{"formula": "Cr3GaN", "sg": "P21/m", "xc": "r²SCAN", "E_above_hull [meV atom⁻¹]": 62, "cohesion energy [eV per atom]": 3.95, "density of states at the Fermi level [per eV per atom]": 0.21, "Sommerfeld constant without mass enhancement [mJ/(mol K²)]": 2.55, "theoretical density [g/cm^3]": 6.50}